DFT results

triclinic Mo3O8Cl2 (space group P1) by r²SCAN+rVV10 => conventional cell volume (13 atoms) 208.7 Å³
β-Y2Si2O7 (space group C2/m) by BEEF-vdW => conventional cell volume 294.7 Å³, number of formula units Z 2, volume per atom 13.39 Å³
monoclinic InAl3BP5 (space group Cm) by GGA-PBEsol => conventional cell volume (Z = 2) 385.0 Å³, volume per atom 19.25 Å³
rhombohedral SnHgS2 (space group R-3m) by DFT-LDA (remark: doubtful: it relaxed to a cell whose proportions differ from the given one's by over 8%) => conventional cell volume (hexagonal axes) 277.5 Å³, number of formula units Z 3
tetragonal Be15InSi16As32 (space group I-4) by r²SCANh => conventional cell volume (Z = 2) 2445 Å³, volume per atom 19.10 Å³
RuPtCoAl3 (space group P4mm) by GGA-PBEsol => conventional cell volume 77.46 Å³, number of formula units Z 1
Fe9Al3O2 (space group P-3m1) by PET-OMat-S (machine-learned potential) => conventional cell volume 203.3 Å³, number of formula units Z 1, volume per atom 14.52 Å³
SnPbSi2Te6 (space group P312) by DFT-LDA => conventional cell volume (Z = 1) 300.2 Å³, volume per atom 30.02 Å³